First-principles data

Compound & Space group & Theory & Volume of the conventional unit cell [Å³] & Number of atoms in the cell & Volume per atom [Å³] \\
\hline
ScTaGa & P4/nmm & DFT-r2SCAN & 116.1 & 6 & 19.35 \\